Simulation summary

Q: What does r2SCAN give for Al(SeH)Se [Pca2₁]?
A: The unit-cell volume is 366.1 Å³ and the number of atoms in the cell is 16.

Q: What does r2SCAN give for the erbium iridium germanide ErIrGe₂ [Immm]?
A: The unit-cell volume is 595.5 Å³ and the number of formula units Z is 8.

Q: What does BEEF-vdW give for intermetallic Ag₃IrAu₂ [P4/mmm]?
A: The cell volume (Z = 1) is 106.4 Å³.

Q: What does PBEsol give for intermetallic MgZr [P4/nmm]?
A: The unit-cell volume (Z = 2) is 88.88 Å³.

Q: What does PET-OMat-S+D3(BJ) (machine-learned potential) give for the strontium zirconium oxide SrZrO₃ [Cmcm]?
A: The cell volume V is 557.2 Å³ and the number of formula units Z is 8.

Q: What does SevenNet-0 (machine-learned potential) give for the titanium cobalt nickel silicide TiCoNiSi₆ [I4mm]?
A: The conventional cell volume (Z = 2) is 260.3 Å³.

Q: What does r2SCAN+U give for the magnesium nickel fluoride Mg₂Ni₃F₁₂ [R-3]?
A: The volume of the conventional unit cell (hexagonal axes, Z = 3) is 563.0 Å³.

Q: What does r2SCAN give for the scandium tin telluride Sc₂SnTe₄ [C2/m]?
A: The unit cell volume is 454.3 Å³ and the number of atoms in the cell is 14.

Q: What does r2SCAN give for the hafnium zirconium silicide HfZr₅Si₄ [P4/m]?
A: The unit cell volume is 185.9 Å³ and the number of atoms in the cell is 10.

Q: What does r2SCAN+rVV10 give for SrLaI5 [P21/m]?
A: The volume of the unit cell is 594.7 Å³ and the number of atoms in the cell is 14.

Task: estimate the r2SCAN result for TaN [P-62m].
Answer: unit cell volume (6 atoms) 68.15 Å³

Q: What does r2SCAN give for Pb₂Sn₈Se₅Te₅ [Cm]?
A: The cell volume is 1241 Å³ and the number of formula units Z is 2.